{"formula": "MnAgCuSbS4", "sg": "I-4, #82", "xc": "HSE", "cell volume (16 atoms) [Å³]": 364.7, "volume per atom [Å³]": 22.80}
{"formula": "WSeTe", "sg": "P6_3mc, #186", "xc": "r2SCAN+rVV10", "unit cell volume [Å³]": 137.9, "number of formula units Z": 2}
{"formula": "FeSi3", "sg": "P2/m, #10", "xc": "r²SCAN", "unit cell volume (Z = 2) [Å³]": 106.3, "volume per atom [Å³]": 13.29}
{"formula": "MgCu", "sg": "Pm-3m, #221", "xc": "optB88-vdW", "conventional cell volume (Z = 1) [Å³]": 30.93}
{"formula": "ordered Sn0.25Ge0.75", "sg": "P3m1, #156", "xc": "PET-OMAD-S (machine-learned potential)", "unit cell volume [Å³]": 102.7, "number of atoms in the cell": 4, "volume per atom [Å³]": 25.66}
{"formula": "Sm4CeN5", "sg": "I4/m, #87", "xc": "r²SCAN", "cell volume V (20 atoms) [Å³]": 320.4}
{"formula": "Al", "xc": "GGA-PBEsol", "unit cell volume (4 atoms) [Å³]": 64.66}
{"formula": "Ni2CaP2", "sg": "I4/mmm, #139", "xc": "r²SCAN", "unit cell volume [Å³]": 141.0, "number of formula units Z": 2}
{"formula": "Au7Mg", "sg": "Fm-3m, #225", "xc": "r²SCAN", "volume of the unit cell (Z = 4) [Å³]": 558.4}
{"formula": "Ru", "sg": "Fm-3m, #225", "xc": "TPSS", "unit cell volume [Å³]": 54.28, "number of atoms in the cell": 4}
{"formula": "Au4RhSc5", "sg": "P4/mmm, #123", "xc": "GGA-PBEsol", "volume of the unit cell (10 atoms) [Å³]": 183.6, "volume per atom [Å³]": 18.36}
{"formula": "RhPt3", "sg": "P-6m2, #187", "xc": "DFT-LDA", "volume of the unit cell (4 atoms) [Å³]": 57.64, "volume per atom [Å³]": 14.41}
{"formula": "Zn2SrSb2", "sg": "Pnma, #62", "xc": "r2SCAN+rVV10", "unit cell volume (Z = 4) [Å³]": 520.0, "volume per atom [Å³]": 26.00}
{"formula": "SnCuO2", "sg": "C2/m, #12", "xc": "r2SCAN+D3(BJ)", "unit cell volume [Å³]": 264.4, "number of formula units Z": 4}
{"formula": "KLuS2", "sg": "R-3m", "xc": "r²SCAN", "conventional cell volume (hexagonal axes, 12 atoms) [Å³]": 297.1, "volume per atom [Å³]": 24.75}
{"formula": "Bi8Ag3Ca4", "sg": "P-4m2, #115", "xc": "r2SCAN+rVV10", "conventional cell volume [Å³]": 418.8, "number of atoms in the cell": 15}